DFT results

Task: estimate the DFT (r2SCAN) result for La3CuSnSe7 (P63).
Answer: high-frequency dielectric constant ε_∞ 7.97, frequency of the lowest-lying optical mode 38 1/cm, highest zone-centre vibrational frequency including the LO shift 266 1/cm, highest principal index of refraction 2.83 and average Born effective charge of Sn 3.05 e

Q: What does DFT (r2SCAN) give for hexagonal LiPt (P-6m2, #187)?
A: The frequency of the lowest Γ-point optical mode (negative values denote imaginary frequencies) is 205.9 1/cm, the phonon-limited basal-plane resistivity at 300 K is 3.212 μΩ-cm, the phonon-induced electrical resistivity in the c direction at 300 K is 11.69 μΩ-cm, the dimensionless electron–phonon coupling λ_el-ph is 0.204 and the electronic mean free path at T = 300 K is 26.28 nm.